1. SnGe₃Te₄ in Pmmm: r2SCAN meta-GGA cell volume V 224.3 Å³, number of atoms in the cell 8